Simulation summary

We ran SOGGA on SrCu2SiS4 [I-42m] (+3.6% biaxial strain in the (001) plane, other dimensions held) and found that its orientationally averaged electronic relative permittivity εr,∞ is 7.073 and its n∞ (orientational average) is 2.660.

We ran r2SCAN meta-GGA on Zn3ScGaO6 [R3m] and found that its cell volume per atom is 11.5 Å³ per atom.

When CaY5 [Amm2] is calculated with r2SCAN meta-GGA, the DOS at the Fermi level is 0.82 per eV per atom.

When W2RhIr [Pmm2] is calculated with r2SCAN meta-GGA, the cell volume per atom is 14.8 Å³ per atom.

When the (123) ordered Ge0.5Si0.5O2 surface [I-4] is calculated with r2SCAN meta-GGA (remark: may be polar), the surface formation energy is 1.73 J/m2.

We ran r2SCAN meta-GGA on Fe25Si9 [P-3] and found that its Fe–Si nearest-neighbor distance is 2.30 Å and its nearest-neighbour Fe–Fe distance is 2.42 Å.

When the (010) Er6CoTe2 surface [Amm2] is calculated with r2SCAN+rVV10, the E_vac − EF is 3.15 eV.

When Rb6IBr5 [C2/m] is calculated with r2SCAN+rVV10 (remark: without LO-TO splitting), the highest-frequency Γ mode without LO–TO splitting is 108 cm⁻¹.

We ran DFT-LDA on Ni5Al3 [Cmmm] (+2% biaxial strain in the (100) plane) and found that its cell volume per atom is 11.1 Å³ per atom.

We ran DFT (PBEsol) on AuAg2Te2 [C2/m] (-2.4% biaxial strain in the (010) plane) and found that its density of states within about 0.2 eV of the Fermi energy is 0.305 states/eV per atom, its ΔE vs. the undeformed cell is 7.703 meV per atom and its mean in-plane stress σ∥ (positive = tensile) is -2.430 GPa.

We ran r2SCAN+U on FeRh15O24 [P1] and found that its B0 is 254 GPa.

We ran r2SCAN and HSE06 on Li2MnSnS4 [Pc] and found that its max. thickness-shear k² is 3.6 %, its max. e31,f (clamped film) is 0.29 C/m² and its highest piezoelectric harvester figure of merit is 1.3 GPa.